First-principles data

formula	symmetry	method	result
Nb3Ni2	#139	r2SCAN	volume 15 Å³/atom
YHfSn	#129	r2SCAN	interband ε2 (0.5 eV) 38; interband ε2 (0.75 eV) 30; interband ε2 (1 eV) 18; interband ε2 (1.25 eV) 13; interband ε2 (1.5 eV) 18; interband ε2 (2 eV) 18